Q: What does r²SCAN give for La₃Pd₈Cu intermetallic [R3m]?
A: The mean imaginary part of the interband dielectric function from 800 to 2500 nm is 37.

Q: What does GGA-PBEsol give for the cobalt vanadium oxide CoVO₄ [Cmmm] (+2% biaxial strain parallel to (100))?
A: The volume per atom is 9 Å3/atom.

Q: What does r2SCAN+rVV10 give for Ca(N₃)₂·2H₂O [P2₁/c]?
A: The ΔE_hull is 239 meV per atom, the crystal binding energy relative to isolated atoms is 4.19 eV per atom and the theoretical density is 2.08 g cm⁻³.

Task: estimate the r2SCAN+rVV10 result for amorphous Si64B30Ge6 oxide (remark: a learned potential made the glass; the cells have voids).
Answer: longitudinal wave velocity 5.22 km/s and shear wave velocity 3.03 km/s

Q: What does r²SCAN give for Sc₄Pt₂Ga₅ intermetallic [P2/m]?
A: The d_NN(Pt–Ga) is 2.62 Å, the d_NN(Ga–Ga) is 2.65 Å and the d_NN(Sc–Pt) is 2.70 Å.

Q: What does HSE give for Sr2ZrSe4 [Pbam]?
A: The calculated minimum vertical gap between the valence and conduction bands is 1.65 eV and the calculated band gap with SOC is 1.60 eV.

Q: What does r²SCAN give for Mg₃RhPd₂Ga₃ intermetallic [P6̄2m]?
A: The elastic stiffness constant C11 is 172 GPa, the elastic stiffness constant C12 is 94.1 GPa, the elastic stiffness constant C13 is 84.4 GPa, the elastic stiffness constant C33 is 99.7 GPa and the elastic stiffness constant C44 is 51.4 GPa.

Task: estimate the r²SCAN result for the gadolinium rhenium boride Gd₂ReB₆ [Pbam].
Answer: ⟨q_Bader⟩(Gd) 1.57 e, ⟨q_Bader⟩(Re) 0.25 e and ⟨q_Bader⟩(B) -0.56 e

Q: What does r²SCAN give for Ba3Ca2Au4Zn2 [P-3m1]?
A: The density of states at the Fermi level is 0.54 per eV per atom.

Q: What does HSE06+D3 give for the aluminum telluride Al₂Te₅ [Cmc2₁]?
A: The volume per atom is 33 Å3/atom.

Q: What does r²SCAN give for ordered In₀.₂₅Ga₀.₅Al₀.₂₅Sb [I4̄] (+2% uniaxial deformation along [110])?
A: The frequency of the lowest Γ-point optical mode (negative values denote imaginary frequencies) is 55.93 cm-1.

Task: estimate the r²SCAN result for Zr₃Ga₅ intermetallic [Cmcm].
Answer: resistivity–mean free path product along the worst axis 26.0 ×10⁻¹⁶ Ω m²